Simulation summary

formula & space group & functional & result \\
\hline
HoNiC2 & Amm2 & r2SCAN & mean Ho Bader volume 14.1 Å3; mean Ni Bader volume 12.2 Å3; mean C Bader volume 10.6 Å3 \\
Nb6PdSn & Cmmm & r2SCAN & mean Nb Bader volume 16.9 Å3; mean Pd Bader volume 20.0 Å3; mean Sn Bader volume 21.9 Å3 \\
Y2RhPt3In2 & P3m1 & r2SCAN & mean Y Bader volume 14.6 Å3; mean Rh Bader volume 21.1 Å3; mean Pt Bader volume 24.3 Å3; mean In Bader volume 18.3 Å3 \\
Ni5Pt & Cm & r2SCAN & mean Ni Bader volume 10.6 Å3; mean Pt Bader volume 16.0 Å3 \\
SrAg4Au2 & Cmmm & r2SCAN & mean Sr Bader volume 18.8 Å3; mean Ag Bader volume 18.9 Å3; mean Au Bader volume 26.4 Å3 \\
CuS2O7 & P-1 & r2SCAN+U & mean Cu Bader volume 9.0 Å3; mean S Bader volume 3.7 Å3; mean O Bader volume 15.6 Å3 \\
Y5TiAs6 & C2/m & r2SCAN & mean Y Bader volume 15.4 Å3; mean Ti Bader volume 11.6 Å3; mean As Bader volume 31.8 Å3 \\
BaAu11Ga & C2/m & r2SCAN & mean Ba Bader volume 23.6 Å3; mean Au Bader volume 19.9 Å3; mean Ga Bader volume 12.6 Å3 \\
BaYFe4O7 & P2_1 & r2SCAN+U & mean Ba Bader volume 24.2 Å3; mean Y Bader volume 12.5 Å3; mean Fe Bader volume 10.9 Å3; mean O Bader volume 14.4 Å3 \\
UCo6Ge6 & P6/mmm & r2SCAN & mean U Bader volume 18.2 Å3; mean Co Bader volume 11.4 Å3; mean Ge Bader volume 14.5 Å3 \\
Ba2LaF6 & Immm & r2SCAN & mean Ba Bader volume 25.5 Å3; mean La Bader volume 19.6 Å3; mean F Bader volume 15.2 Å3 \\
MgGa4 & I4/mmm & r2SCAN & mean Mg Bader volume 9.6 Å3; mean Ga Bader volume 21.5 Å3 \\
SrMg2Si & P4/nmm & r2SCAN & mean Sr Bader volume 21.4 Å3; mean Mg Bader volume 18.2 Å3; mean Si Bader volume 46.3 Å3 \\
CoPd & R-3m & r2SCAN & mean Co Bader volume 11.4 Å3; mean Pd Bader volume 14.8 Å3 \\
La5Co2Au & I4/mcm & r2SCAN & mean La Bader volume 26.2 Å3; mean Co Bader volume 23.6 Å3; mean Au Bader volume 35.6 Å3 \\
Nb2PdTe6 & C2/m & r2SCAN+rVV10 & mean Pd Bader volume 20.7 Å3; mean Nb Bader volume 15.1 Å3; mean Te Bader volume 32.5 Å3 \\